{"formula": "NaLi2BeF6", "sg": "C2/c", "xc": "r²SCAN", "E_VBM − E_VBM(opposite spin) [eV]": 0.03, "opposite-spin conduction band edge above the CBM [eV]": 6.03}
{"formula": "monoclinic ordered TaNbVAs0.5P2.5", "sg": "Cm, no. 8", "xc": "PBEsol", "computed energy band gap [eV]": 0.00}
{"formula": "triclinic C10H12O3", "sg": "P-1, no. 2", "xc": "r2SCAN+rVV10", "computed minimum direct energy gap [eV]": 3.80}
{"formula": "Ta2Pt3Se8", "sg": "Pbam", "case": "V on Ta's site, in the growth that favours it most", "xc": "r2SCAN with HSE06 band edges", "defect formation energy of the 0 charge state for EF at the valence band edge [eV]": 0.41, "defect formation energy of the -1 charge state for EF at the valence band edge [eV]": 1.42}
{"formula": "cubic RuW3", "sg": "Pm-3n, no. 223", "case": "on the lattice of Ta3Ru", "xc": "HSE12s", "density of states within about 0.2 eV of the Fermi energy [states/eV per atom]": 0.742}
{"formula": "Cu2ZnMnS4", "sg": "I-42m", "xc": "r²SCAN", "incompressibility [GPa]": 76}
{"formula": "monoclinic Cu3Ni2Pd4", "sg": "C2/m, no. 12", "xc": "r²SCAN", "EFG tensor eigenvalue Vzz for Ni [×10²¹ V/m²]": 0.43, "electric field gradient asymmetry η at the nickel nucleus": 0.13, "absolute value of the nuclear quadrupole coupling constant of nickel [MHz]": 1.68, "max. NQR freq. (Ni) [MHz]": 0.843}
{"formula": "orthorhombic AlGaNiO4", "sg": "Imma, no. 74", "xc": "r2SCAN+U", "shear modulus [GPa]": 105, "Young's modulus of elasticity [GPa]": 272, "Poisson's ratio": 0.29, "mass density [g/cm3]": 5.39, "B [GPa]": 219, "universal anisotropic index": 0.42}
{"formula": "monoclinic La3O12Sc4Y", "sg": "Pm, no. 6", "xc": "r2SCAN, of the electrons alone, at long wavelengths", "birefringence δ": 0.046, "real part of the refractive index": 2.135}
{"formula": "amorphous Ge2Sb2Se4Te", "xc": "r2SCAN+rVV10", "remark": "a learned potential made the glass", "vibrational specific heat (harmonic, T = 100 K) [kJ/(kg K)]": 0.201, "vibrational specific heat (harmonic, T = 150 K) [kJ/(kg K)]": 0.232, "vibrational specific heat (harmonic, T = 200 K) [kJ/(kg K)]": 0.247, "vibrational specific heat (harmonic, T = 250 K) [kJ/(kg K)]": 0.255, "vibrational specific heat (harmonic, T = 300 K) [kJ/(kg K)]": 0.259, "vibrational specific heat (harmonic, T = 400 K) [kJ/(kg K)]": 0.264}
{"formula": "monoclinic CsLiPbSe2", "sg": "C2/m, no. 12", "case": "(001) surface plane, 9.8 Å film", "xc": "r2SCAN+rVV10", "computed energy band gap [eV]": 1.88}
{"formula": "monoclinic Ag2La8Sn", "sg": "C2/m, no. 12", "xc": "r²SCAN", "free-carrier plasma energy without interband screening [eV]": 2.45, "minimum principal-axis bare plasma energy ħω_p,min [eV]": 1.94, "lowest volume plasmon energy Ep [eV]": 10.69, "−Re(ε)/Im(ε) at a wavelength of 633 nm": 0.53, "opaque-surface solar absorptance α_sol [%]": 34, "visible light transmittance of a 10 nm film [%]": 26}
{"formula": "monoclinic Au6InZn2", "sg": "C2/m, no. 12", "xc": "r²SCAN", "Au–Zn nearest-neighbor distance [Å]": 2.68, "Au–In nearest-neighbor distance [Å]": 2.79}
{"formula": "orthorhombic AlAsS4", "sg": "I222, no. 23", "xc": "r2SCAN+rVV10", "effective mass of electrons [m_e]": 1.00}
{"formula": "PuGeF7", "sg": "P21", "xc": "r²SCAN", "energy above hull (E_hull) [meV/atom]": 0.0, "atomisation energy per atom [eV per atom]": 4.80, "mass density [g/cm3]": 5.75, "formation energy with SOC [eV per atom]": -3.311}
{"formula": "monoclinic GaGeKS4", "sg": "P21, no. 4", "xc": "r2SCAN+rVV10", "energy above hull (E_hull) [meV/atom]": 0.0, "atomisation energy per atom [eV per atom]": 3.81, "mass density [g/cm3]": 2.85}